crystal & space group & functional & remark & net magnetic moment [μB per formula unit] \\
\hline
tetragonal MoLaO₄ & I4₁/a & DFT (r2SCAN) & - & 1.00 \\
orthorhombic HgAu₂P₂ & Cmcm & DFT (r2SCAN) & - & 0.00 \\
cubic chromium monosilicide (CrSi) & P2₁3 & DFT-PBE & - & 0.42 \\
rhombohedral PtEu₂PCl & R3m & DFT (r2SCAN) & - & 14.11 \\
triclinic Pa₂Pb₂O₇ & P1 & DFT (r2SCAN) & - & 0.00 \\
hexagonal TaPbS₂ & P6₃/mmc & DFT (r2SCAN) & - & 0.00 \\
orthorhombic Cd₂MgCs₂Te₄ & Ibam & r2SCAN+rVV10 & - & 0.00 \\
tetragonal GaBe₃Pd₅Li & P4/mmm & DFT (r2SCAN) & - & 0.00 \\
monoclinic Ga₂Pt₂Ba & P2₁/c & DFT (r2SCAN) & - & 0.00 \\
trigonal SnGa₂Co₆Mn₃ & P-3m1 & DFT-PBE & doubtful; another spin order may be lower & 6.30 \\
orthorhombic Pd₃SrO₆ & Cmmm & DFT (r2SCAN) & - & 0.00 \\
monoclinic TaMoO₄ & P2/m & r2SCAN+rVV10 & another spin order may be lower & 3.0 \\